With r2SCAN+U, we obtain for monoclinic MnNi6O7 (space group C2/m) a total magnetic moment per atom of 0.0 μB per atom.
Calculations on orthorhombic Ba2OI2 (space group Ibam) with HSE06 yield a calculated min. direct gap of 4.36 eV.
With r2SCAN+rVV10, we obtain for the cubic RuYb2H6(331) surface (space group Fm-3m) a surface energy of 1.1 J m⁻².
Calculations on tetragonal TiBaO3 (-3% biaxial strain in the (100) plane) with LDA (remark: doubtful) yield a directionally averaged hole effective mass (harmonic mean) of 1.074 m₀, an E_strain of 26.36 meV per atom and an average in-plane stress (σxx + σyy)/2 (tensile > 0) of -12.72 GPa.
With r2SCAN+U+rVV10, we obtain for KCr2F5 (space group P4/mmm) a crystallographic density Dx of 3.63 g/cm3 and an energy above the convex hull of competing phases of 44 meV per atom.
With r2SCAN, from the Fermi surface, we obtain for orthorhombic ReScB2 (space group Pnma) a mean free-carrier plasma frequency ωpl of 1.31 eV.
Calculations on the monoclinic InPt2Pd2(112) surface (space group C2/m) with RPBE yield a RPBE ΔE_ads(*C) of 2.12 eV.
Calculations on rhombohedral Ag4Sr3Te (space group R-3m) with r2SCAN+rVV10 yield a transport spin polarisation Pt (negative for minority spin) of 0.0 %, an RMS Fermi velocity vF,rms of 6.58 10⁵ m/s, a smallest principal value of the plasma frequency tensor of 0.54 eV, a ρ × λ of 26.6 10⁻¹⁶ Ω m², a ρ0λ along the optimal transport axis of 17.9 10⁻¹⁶ Ω m² and a (ρλ)_max (worst axis) of 734.1 10⁻¹⁶ Ω m².
Calculations on zinc-blende ZnS (space group F-43m) (+2.25% shear strain between [001] and [110]) with GW (G0W0 from PBE) yield a calculated bandgap of 3.3 eV. As measured, unstrained ZnS (sphalerite, F-43m) has a band gap of 3.6 eV.
With r2SCAN, we obtain for hexagonal AuLaSb (space group P63/mmc) a total magnetic moment per atom of 0.0 μB per atom.
Calculations on tetragonal Al2GaN3 (space group I-4m2) with LDA yield a cell volume per atom of 10 A^3/atom.
Calculations on hexagonal CuNi3FeLa (space group P-6m2) with r2SCAN yield a formation energy of -0.1 eV/atom.